Calculations on Cu3MnFeS4 (space group I-42m, #121) with r2SCAN yield a unit cell volume of 621.7 Å³, a number of formula units Z of 4 and a volume per atom of 17.27 Å³.
Calculations on Mo2Rh4CoNi (space group Ima2, #46) with r2SCAN yield a unit cell volume (32 atoms) of 426.9 Å³.
Calculations on hexagonal Sb2Te (space group P-3m1, #164) with r²SCAN+rVV10 yield a unit cell volume of 286.1 Å³ and a number of atoms in the cell of 9.
With PBEsol, we obtain for Li2Ga2Se3S (space group Cm) a unit cell volume of 355.4 Å³ and a number of formula units Z of 2.